Simulation summary

Within DFT (r2SCAN), Ga5Cu5Ca2 [Pmmm] is found to have a hull distance of 52 meV atom⁻¹, a cohesive energy E_c of 3.44 eV per atom, a DOS(E_F) of 0.32 per eV per atom, a Sommerfeld constant without mass enhancement of 9.0 mJ/(mol K²) and a calculated density of 6.33 g/cm3.
Y2PSe [I4_1/amd] was studied in DFT (r2SCAN), where its hull distance equals 18 meV atom⁻¹, its cohesive energy E_c equals 5.57 eV per atom, its DOS(E_F) equals 0.32 per eV per atom, its Sommerfeld constant without mass enhancement equals 3.00 mJ/(mol K²) and its calculated density equals 5.11 g/cm3.
In2AuPdBa [P4/nmm] was studied in DFT (r2SCAN), where its hull distance equals 2 meV atom⁻¹, its cohesive energy E_c equals 3.55 eV per atom, its DOS(E_F) equals 0.44 per eV per atom, its Sommerfeld constant without mass enhancement equals 5.25 mJ/(mol K²), its calculated density equals 8.70 g/cm3 and its DFT+SOC formation energy equals -0.684 eV per atom.
Sc5CSe4 [I4/mmm] was studied in DFT (r2SCAN), where its hull distance equals 88 meV atom⁻¹, its cohesive energy E_c equals 5.38 eV per atom, its DOS(E_F) equals 0.39 per eV per atom, its Sommerfeld constant without mass enhancement equals 9.1 mJ/(mol K²) and its calculated density equals 4.80 g/cm3.
Within PBEsol+DMFT, V2NbSi6 [C222] is found to have an electronic specific heat coefficient C_el/T of 15.390 mJ/(mol K²).
Within PBEsol+DMFT, VMoS2Te2 [R3m] (on the lattice of WMoS2Te2) is found to have an electronic specific heat coefficient C_el/T of 24.240 mJ/(mol K²).
BiMgCa2N [P4/mmm] was studied in DFT (r2SCAN), where its hull distance equals 43 meV atom⁻¹, its cohesive energy E_c equals 3.61 eV per atom, its DOS(E_F) equals 0.013 per eV per atom, its Sommerfeld constant without mass enhancement equals 0.15 mJ/(mol K²), its calculated density equals 5.12 g/cm3 and its DFT+SOC formation energy equals -1.008 eV per atom.
Experiment gives Cu2GeS3 (Cc) a heat capacity of 151 J/(mol K) (300 K). Within DFT (r2SCAN), monoclinic copper germanium sulfide (Cu2GeS3) is found to have a Cv (T = 50 K) of 39.0 J/(mol K), a Cv (T = 100 K) of 79.8 J/(mol K), a Cv (T = 200 K) of 121.2 J/(mol K), a Cv (T = 298 K) of 135.6 J/(mol K), a Cv (T = 600 K) of 145.8 J/(mol K) and a Cv (T = 1000 K) of 148.2 J/(mol K).
BeSnPAs [I212121] was studied in DFT (r2SCAN), where its min. optical phonon freq. at Γ (imag. as negative) equals 93.63 cm^-1, its coefficient of linear expansion at 300 K averaged over the three principal axes equals 5.392 ppm/°C, its Grüneisen coefficient at a temperature of 300 K equals 0.715, its C_p at 300 K equals 84.80 J/(mol K) and its S(298.15 K) equals 102.68 J/(mol K).
Within DFT (r2SCAN), Ru3TiO8 [Immm] is found to have a hull distance of 43 meV atom⁻¹, a cohesive energy E_c of 5.54 eV per atom, a DOS(E_F) of 0.21 per eV per atom, a Sommerfeld constant without mass enhancement of 5.9 mJ/(mol K²) and a calculated density of 6.28 g/cm3.
Within PBEsol+DMFT, Al6MnSi2 [P-62m] is found to have an electronic specific heat coefficient C_el/T of 9.099 mJ/(mol K²).
Within DFT (r2SCAN), TiMgTeO6 [P-31c] is found to have a Cv (T = 50 K) of 16.2 J/(mol K), a Cv (T = 100 K) of 53.1 J/(mol K), a Cv (T = 200 K) of 120.6 J/(mol K), a Cv (T = 298 K) of 161.1 J/(mol K), a Cv (T = 600 K) of 204.3 J/(mol K) and a Cv (T = 1000 K) of 216.9 J/(mol K).
In the lab, PaO2 (Fm-3m) shows a density of 10.472 g/cm³ (fcc). Within DFT (r2SCAN), fluorite protactinium dioxide (PaO2) is found to have a hull distance of 0.0 meV atom⁻¹, a cohesive energy E_c of 7.85 eV per atom, a DOS(E_F) of 0.65 per eV per atom, a Sommerfeld constant without mass enhancement of 4.59 mJ/(mol K²), a calculated density of 10.87 g/cm3 and a DFT+SOC formation energy of -3.858 eV per atom.
melt-quenched amorphous Se50Te35Ge15 was studied in r2SCAN+rVV10 (remark: a learned potential made the glass), where its phonon entropy S_ph (T = 300 K) equals 5.42 k_B per atom and its zero point energy E_ZP equals 23.4 meV atom⁻¹.
Sr3ZnAl3Ge2 [P-62m] was studied in DFT (r2SCAN), where its hull distance equals 109 meV atom⁻¹, its cohesive energy E_c equals 3.23 eV per atom, its DOS(E_F) equals 0.33 per eV per atom, its Sommerfeld constant without mass enhancement equals 7.02 mJ/(mol K²) and its calculated density equals 4.32 g/cm3.
Ti2GeC MAX phase [P6_3/mmc] was studied in DFT (r2SCAN), where its S_vib(50 K) equals 4.8 J/(mol K), its S_vib(100 K) equals 20.4 J/(mol K), its S_vib(200 K) equals 54.8 J/(mol K), its S_vib(298 K) equals 84.0 J/(mol K), its S_vib(600 K) equals 145.2 J/(mol K) and its S_vib(1000 K) equals 194.0 J/(mol K).
Within DFT (r2SCAN), Au3Ni2La [Imm2] is found to have a hull distance of 93 meV atom⁻¹, a cohesive energy E_c of 4.34 eV per atom, a DOS(E_F) of 0.25 per eV per atom, a Sommerfeld constant without mass enhancement of 3.60 mJ/(mol K²), a calculated density of 13.37 g/cm3 and a DFT+SOC formation energy of -0.436 eV per atom.
Within DFT (r2SCAN), CuNiMn2N [P4/mmm] is found to have a hull distance of 68 meV atom⁻¹, a cohesive energy E_c of 4.25 eV per atom, a DOS(E_F) of 0.35 per eV per atom, a Sommerfeld constant without mass enhancement of 4.10 mJ/(mol K²) and a calculated density of 7.16 g/cm3.
Sn3CoY2 [Cm] was studied in DFT (r2SCAN), where its hull distance equals 120 meV atom⁻¹, its cohesive energy E_c equals 4.28 eV per atom, its DOS(E_F) equals 0.50 per eV per atom, its Sommerfeld constant without mass enhancement equals 7.14 mJ/(mol K²), its calculated density equals 7.04 g/cm3 and its DFT+SOC formation energy equals -0.485 eV per atom.
Within r2SCAN+rVV10, AlIn4CuSe8 [P-42m] is found to have a S_vib(50 K) of 91 J/(mol K), a S_vib(100 K) of 221 J/(mol K), a S_vib(200 K) of 416 J/(mol K), a S_vib(298 K) of 545 J/(mol K), a S_vib(600 K) of 781 J/(mol K) and a S_vib(1000 K) of 958 J/(mol K).
Within DFT (r2SCAN), NiAl3 alloyed with Ag at 1 of 8 Ni positions and Bi at 5 of 24 Al positions (remark: it fails the test of stability) is found to have a volume change on formation from the elements of -5.65 %, an energy of formation ΔE_f of -0.1219 eV/atom and an energy relative to the lowest-energy decomposition products of 0.2381 eV/atom.
PbCoRhTi [R3m] (in the unit cell of TiRhCoSn) was studied in PBEsol+DMFT, where its electronic specific heat coefficient C_el/T equals 30.676 mJ/(mol K²).
Pd9Re2Zr [P4/mmm] was studied in PBEsol+DMFT, where its electronic specific heat coefficient C_el/T equals 43.84 mJ/(mol K²).
Al4RhNi [P4/mmm] was studied in PBEsol+DMFT, where its electronic specific heat coefficient C_el/T equals 6.246 mJ/(mol K²).